crystal  space group  system  functional  remark  result
rock-salt HfC  Fm-3m  -  TM  -  density of states within about 0.2 eV of the Fermi level 0.138 states/eV per atom
Ta₅Rh  C2/m, #12  -  r2SCAN  -  density of states within about 0.2 eV of the Fermi level 0.555 states/eV per atom
HfNb₂Sb  Cmcm, #63  (001)-oriented surface, slab thickness = 5.3 Å  r2SCAN  -  density of states within about 0.2 eV of the Fermi level 0.926 states/eV per atom
In2Al2N3As  Pm  -1% biaxial strain in the (001) plane  r2SCAN+SOC  -  density of states within about 0.2 eV of the Fermi level 0.110 states/eV per atom; energy relative to the unstrained cell 2.218 meV/atom; mean in-plane stress, positive in tension -2.362 GPa
CoPt₆Sn  P4/mmm, #123  biaxially strained by -1% in the (001) plane  PBEsol  -  density of states within about 0.2 eV of the Fermi level 1.112 states/eV per atom; spin polarisation near the Fermi level -34.77 %; largest spin moment on one atom 2.151 μB; orbital moment of the most magnetic element 0.046 μB; energy relative to the unstrained cell 2.612 meV/atom; mean in-plane stress, positive in tension -2.904 GPa
RhCo₇  Fm-3m, #225  biaxially strained by +4.5% in the (001) plane  PBEsol  -  density of states within about 0.2 eV of the Fermi level 1.252 states/eV per atom; spin polarisation near the Fermi level -65.19 %; largest spin moment on one atom 1.795 μB; magnetocrystalline anisotropy (positive for an easy axis) -0.170 meV/atom; magnetocrystalline anisotropy per volume (positive for an easy axis) -2.423 MJ/m³; orbital moment of the most magnetic element 0.069 μB
γ-titanium aluminide  P4/mmm, #123  uniaxial strain ∥ [110]: +0.75%  r2SCAN+rVV10  -  density of states within about 0.2 eV of the Fermi level 0.806 states/eV per atom; mean Fermi velocity 4.049 10⁵ m/s; energy relative to the unstrained cell 0.364 meV/atom; uniaxial stress, positive in tension 1.101 GPa
Pd₄GeSi  P4mm, #99  fixed Ni₄GeSi cell  PBEsol  -  density of states within about 0.2 eV of the Fermi level 0.120 states/eV per atom; Drude plasma energy (mean over directions) 3.570 eV; Drude plasma energy (in the basal plane) 3.653 eV; Drude plasma energy (along c) 3.397 eV; resistivity times mean free path, ρλ (mean over directions) 29.68 10⁻¹⁶ Ω m²; resistivity times mean free path, ρλ (in the basal plane) 27.15 10⁻¹⁶ Ω m²
Ti₂PtSe₆  C2/m, #12  under 6 GPa  optB86b-vdW  -  density of states within about 0.2 eV of the Fermi level 0.255 states/eV per atom
Sc₃Sn₃Si₂  P-62m, #189  -  r2SCAN  -  density of states within about 0.2 eV of the Fermi level 0.532 states/eV per atom
Ba2CuNiGe6  Amm2  -  LDA  -  density of states within about 0.2 eV of the Fermi level 0.340 states/eV per atom
Fe₇Pt  Cmmm, #65  -  WC  -  density of states within about 0.2 eV of the Fermi level 0.886 states/eV per atom; spin polarisation near the Fermi level 6.54 %; largest spin moment on one atom 2.674 μB
Ta₃WMo₂  Cmmm, #65  (100)-oriented surface, slab thickness = 9.2 Å  r2SCAN+SOC  doubtful  density of states within about 0.2 eV of the Fermi level 0.798 states/eV per atom
Au₂In₃Sb  P-4m2, #115  -  r2SCAN-L  -  density of states within about 0.2 eV of the Fermi level 0.399 states/eV per atom
vanadium ditelluride  P-3m1, #164  -  LDA  -  density of states within about 0.2 eV of the Fermi level 0.848 states/eV per atom; mean Fermi velocity 3.038 10⁵ m/s; largest spin moment on one atom 0.000 μB; spin polarisation near the Fermi level 34.33 %
NbRuPdCu  Pmmm, #47  -  HSEsol  -  density of states within about 0.2 eV of the Fermi level 0.173 states/eV per atom; mean Fermi velocity 5.584 10⁵ m/s
Hf₅Se  C2/m, #12  fixed Hf₅Te cell  HSE06  -  density of states within about 0.2 eV of the Fermi level 0.545 states/eV per atom
Al₄NP₂Bi  P-4m2, #115  fixed Al₄NP₂Sb cell  PBEsol  -  density of states within about 0.2 eV of the Fermi level 0.137 states/eV per atom
CaLaPt₄  Immm, #71  -  PBEsol  -  density of states within about 0.2 eV of the Fermi level 0.810 states/eV per atom; shear modulus (Hill average) 24.70 GPa; Young's modulus (Hill average) 68.84 GPa; Poisson's ratio (Hill average) 0.393; longitudinal speed of sound in a polycrystal 3.386 km/s; transverse speed of sound in a polycrystal 1.419 km/s
SnMoS₄  Cm, #8  -  optB88-vdW  -  density of states within about 0.2 eV of the Fermi level 0.356 states/eV per atom
NbAu₂  I4/mmm, #139  -  HSE06  -  density of states within about 0.2 eV of the Fermi level 0.558 states/eV per atom; mean Fermi velocity 7.226 10⁵ m/s
MgNbPt₂  P4/mmm, #123  -  LDA  -  density of states within about 0.2 eV of the Fermi level 0.365 states/eV per atom; shear modulus (Hill average) 102.0 GPa; Young's modulus (Hill average) 259.8 GPa; elastic constant C11 364.8 GPa; elastic constant C12 82.31 GPa; elastic constant C13 143.2 GPa
SrRhCl₆  R-3m, #166  -  PBEsol  -  density of states within about 0.2 eV of the Fermi level 0.772 states/eV per atom; elastic constant C11 7.25 GPa; elastic constant C12 4.98 GPa; elastic constant C13 18.93 GPa; elastic constant C33 70.48 GPa; elastic constant C44 16.49 GPa
FeCoTe4  P2/m  sheet, 2 layers  r2SCAN+rVV10  -  density of states within about 0.2 eV of the Fermi level 0.403 states/eV per atom; spin polarisation near the Fermi level -15.70 %; largest spin moment on one atom 2.301 μB
CdTiTa  P4/nmm, #129  -  PBEsol  -  density of states within about 0.2 eV of the Fermi level 0.763 states/eV per atom; shear modulus (Hill average) 52.84 GPa; Young's modulus (Hill average) 137.6 GPa; elastic constant C11 188.1 GPa; elastic constant C12 88.53 GPa; elastic constant C13 97.03 GPa
Nb₅W₄Co  P4/mmm, #123  -  MS2  -  density of states within about 0.2 eV of the Fermi level 0.693 states/eV per atom
Gd2ScInO  P4/mmm  -  HSEsol  not the ground state  density of states within about 0.2 eV of the Fermi level 0.419 states/eV per atom; spin polarisation near the Fermi level -7.14 %; largest spin moment on one atom 7.033 μB
Ba₂Ag₃Ga  Pmm2, #25  -  BEEF-vdW  -  density of states within about 0.2 eV of the Fermi level 0.651 states/eV per atom
niobium tetrafluoride  I4/mmm, #139  (001) biaxial strain, ε_∥ = +3%, ε_⊥ = 0  LDA  -  density of states within about 0.2 eV of the Fermi level 0.589 states/eV per atom; energy relative to the unstrained cell 24.16 meV/atom; mean in-plane stress, positive in tension 9.958 GPa
Y₂Sb  P4/nmm, #129  (100)-oriented surface, slab thickness = 8.8 Å  r2SCAN+SOC  -  density of states within about 0.2 eV of the Fermi level 1.105 states/eV per atom
WPt3  I4/mmm  -  PBEsol  -  density of states within about 0.2 eV of the Fermi level 0.692 states/eV per atom; mean Fermi velocity 4.216 10⁵ m/s; Drude plasma energy (mean over directions) 5.104 eV; Drude plasma energy (in the basal plane) 5.566 eV; Drude plasma energy (along c) 4.024 eV; resistivity times mean free path, ρλ (mean over directions) 9.300 10⁻¹⁶ Ω m²
Mo2AsP  Pmn21  -  LDA  -  density of states within about 0.2 eV of the Fermi level 0.556 states/eV per atom